First-principles data

AuRhLaSi₂ (I4̄m2, tetragonal) was studied in r2SCAN, where its η of the EFG at Si equals 0.75.

Ta₆LuCl₁₈ (R3̄, rhombohedral) was studied in r2SCAN+rVV10, where its Vzz(Lu) equals -1.79 ×10²¹ V/m², its η of the EFG at Lu equals 0.00, its Lu quadrupolar coupling constant CQ (absolute value) equals 151 MHz, its highest-frequency Lu NQR line equals 32.5 MHz, its Vzz(Ta) equals -15.3 ×10²¹ V/m² and its η of the EFG at Ta equals 0.01.

Cl₃AsF₆ (P2₁/c, monoclinic) was studied in r2SCAN + spin-orbit coupling, where its SOC-induced valence-band spin splitting equals 0.00 meV, its valence-band spin-splitting coefficient α equals 0.00 eV Å, its CB spin splitting equals 0.00 meV and its linear spin-splitting coefficient of the conduction band equals 0.00 eV Å.

ordered ZnGeTe₀.₅Se₀.₅ (Pm, monoclinic) was studied in vdW-DF3-opt2, where its calculated band gap equals 0.0 eV.

MgGeP₂O₈ (C2/m, monoclinic) was studied in r2SCAN, where its lattice vibrational free energy at 50 K equals 97 meV atom⁻¹, its lattice vibrational free energy at 100 K equals 96 meV atom⁻¹, its lattice vibrational free energy at 200 K equals 91 meV atom⁻¹, its lattice vibrational free energy at 298 K equals 80 meV atom⁻¹, its lattice vibrational free energy at 600 K equals 17 meV atom⁻¹ and its lattice vibrational free energy at 1000 K equals -119 meV atom⁻¹.

Within HSE06, C on N's site next to a vacancy of N in wurtzite AlN (P63mc) (remark: at or just beyond a band edge in HSE06) is found to have an E(3-/2-) - E_VBM of 5.87 eV and an E_CBM - E(3-/2-) of -0.27 eV.

Within HSE06, Nb₇Hf₂C₆ (P1, triclinic) (remark: doubtful: it includes the strain energy of another functional's geometry) is found to have an enthalpy of formation of -0.8 eV atom⁻¹.

Within r2SCANh, InHg₂CuSe₄ (I4̄2m, tetragonal) (cell parameters taken from CuHg₂GaSe₄) is found to have a calculated band gap of 0.3 eV.

ordered In₀.₅Al₀.₅N (110) (Pna2₁, orthorhombic) (top layer In, then N, from the bulk band edges) was studied in HSE06, where its surface IP equals 6.2 eV.

Pb₃(PO₄)₂ (lead phosphate) (C2/c, monoclinic) was studied in r2SCAN, where its electron Fröhlich parameter αe equals 3.43, its conduction-band polaron binding energy equals 152 meV, its electron polaron mass equals 1.6 m_0, its hole Fröhlich coupling constant equals 5.26, its polaron binding energy for holes equals 239 meV and its average ħω_LO equals 42 meV.

ordered GeHf₀.₅Ti₀.₅O₃ (112̄0) (R3m, rhombohedral) (t_film = 8.4 Å) was studied in r2SCAN, where its surface IP equals 4.4 eV.

Within r2SCAN + spin-orbit coupling, SrAl₄O₇ (strontium dialuminate) (Pmn2₁, orthorhombic) is found to have a SOC-induced valence-band spin splitting of 0.00 meV and a CB spin splitting of 0.00 meV.